Calculated properties

| compound | symmetry | system | theory | remark | surface ionization energy [eV] |
|---|---|---|---|---|---|
| copper metavanadate (CuV2O6) | No. 2 | (0 1 1)-oriented surface, outermost layer O, subsurface V, from the bulk band edges | r2SCAN | - | 8.61 |
| Ca2BiVO6 | No. 36 | (1 3 0)-oriented surface, outermost layer CaO, subsurface O, from the bulk band edges | r2SCAN | - | 5.44 |
| PtSnMoS6 | No. 149 | atomically thin sheet, 2 ML | HSE06 | doubtful: the cells may differ in a second way, such as a distortion that only some of them made, so their differences needn't come from the stated change | 5.88 |
| octalithium silicate (Li8SiO6) | No. 185 | (21-30)-oriented surface, outermost layer LiO (out of Li2O), subsurface LiO (out of Li2O), Li (out of Li2O), Li3O3, Li (out of Li2O) and Li, from the bulk band edges | r2SCAN | - | 5.23 |
| MgAu2F8 | No. 14 | (0 0 1)-oriented surface, outermost layer F, subsurface F and Au, from the bulk band edges | r2SCAN | - | 9.40 |
| NaMg(SO4)F | No. 15 | (1 0 0)-oriented surface, outermost layer O, subsurface O and NaMgSF, from the bulk band edges | r2SCAN | - | 7.77 |
| Nb2VO6 | P42/mnm | (100) surface, ending in 3 O over Nb2V, from the bulk band edges | HSE06 | - | 6.12 |
| Bi2RuO6 | No. 15 | (1 0 -1)-oriented surface | r2SCAN | - | 6.03 |
| ZnMo2O4 | No. 227 | (1 1 1)-oriented surface, outermost layer a half-occupied layer of Mo, subsurface Zn, from the bulk band edges | r2SCAN+U | - | 3.87 |
| Ga5As4Sb | I-4m2 | (100) surface, 8.1 Å film | HISS | - | 5.32 |
| MgCd4Se5 | I-4 | (210) surface | r2SCAN+rVV10 | - | 6.08 |
| rutile MoO2 | P42/mnm | (110) surface, 3.5 Å film | HISS | - | 5.85 |
| delta′-strontium metasilicate | - | (0 0 1)-oriented surface, outermost layer O, subsurface SrO, from the bulk band edges | r2SCAN | - | 6.72 |
| Sr2Sb2Te | I4/mmm | (101) surface, 12.5 Å film | r2SCAN | - | 2.64 |
| Nb2Te3O11 | No. 18 | (0 1 0)-oriented surface, outermost layer O, subsurface Te, from the bulk band edges | HSE06 | - | 8.21 |
| Ge5Si11 | No. 1 | (0 0 1)-oriented surface, outermost layer Ge, subsurface Si, Ge and Ge, from the bulk band edges | r2SCAN | - | 4.79 |
| pyrochlore Nd2Pt2O7 | - | (3 3 1)-oriented surface, outermost layer O, subsurface O and Nd3PtO4, from the bulk band edges | r2SCAN | 4f levels left out | 5.14 |
| Zn2AlNO2 | Cmc21 | (100) surface, 4.7 Å film | HSE06 | - | 6.13 |
| Mg3NiO4 | Pm-3m | (310) surface, ending in Mg2O2 over MgNiO2, from the bulk band edges | HSE06 | - | 5.81 |
| sodium pyrosulfate (Na2S2O7) | No. 2 | (1 0 0)-oriented surface, outermost layer a half-occupied layer of O, subsurface a half-occupied layer of O and O, from the bulk band edges | r2SCAN | - | 8.73 |
| RbSb | No. 19 | (0 0 1)-oriented surface, slab thickness = 19.1 Å | sX-LDA | - | 2.45 |
| PdSiSe3 | No. 12 | (1 0 0)-oriented surface, outermost layer Se, subsurface Se and Pd, from the bulk band edges | HSE06 | - | 6.15 |
| CsAu2P | No. 63 | (1 1 0)-oriented surface, slab thickness = 8.7 Å | r2SCAN | - | 3.54 |
| Rb4Fe2S5 | No. 2 | (0 1 -1)-oriented surface, outermost layer Rb, subsurface 2 Rb, from the bulk band edges | r2SCAN+rVV10 | - | 3.63 |
| Ga2TeSe4 | No. 87 | (1 0 1)-oriented surface, outermost layer Se, subsurface Ga, from the bulk band edges | r2SCAN+rVV10 | - | 5.79 |
| Ba3SrNb2O9 | No. 176 | (10-10)-oriented surface, outermost layer 2 Ba (out of Ba2Nb2), subsurface 2 O, O, O, 2 Nb (out of Ba2Nb2) and 2 O, from the bulk band edges | HSE06 | - | 4.81 |
| BeB12C2 | No. 166 | (0001)-oriented surface, outermost layer 3 B, subsurface C, from the bulk band edges | HSE06 | - | 5.91 |
| Ba3P6O6N8 | No. 147 | (10-10)-oriented surface, outermost layer P, subsurface O, from the bulk band edges | r2SCAN | - | 5.14 |
| La4Ga6O15 | No. 46 | (1 1 0)-oriented surface, outermost layer a half-occupied layer of Ga, subsurface O, from the bulk band edges | HSE06 | - | 6.97 |
| MgCdZn2Te4 | No. 121 | (1 1 0)-oriented surface, outermost layer Zn2Te2, subsurface MgCdTe2, from the bulk band edges | r2SCAN+rVV10 | - | 5.70 |
| bismuth dioxide (BiO2) | No. 15 | (1 0 0)-oriented surface, outermost layer a half-occupied layer of Bi, subsurface O, from the bulk band edges | r2SCAN | - | 5.73 |
| Mg2NbN3 | No. 63 | (3 1 2)-oriented surface | r2SCAN | - | 5.39 |